DFT results

[DFT (r2SCAN)] tetragonal SrRhPtGa2 (space group No. 129): imaginary dielectric function ε2 (interband only) at 0.5 eV = 61, imaginary dielectric function ε2 (interband only) at 0.75 eV = 37, imaginary dielectric function ε2 (interband only) at 1 eV = 23, imaginary dielectric function ε2 (interband only) at 1.25 eV = 25, imaginary dielectric function ε2 (interband only) at 1.5 eV = 30, imaginary dielectric function ε2 (interband only) at 2 eV = 20